Calculated properties

PBEsol+DMFT run on Mg6Rh2Pt (P-3m1) finished: electronic specific-heat coefficient γ = 5.823 mJ/(mol K²)
PBEsol+DMFT run on VRu (P4/nmm) finished: electronic specific-heat coefficient γ = 5.094 mJ/(mol K²)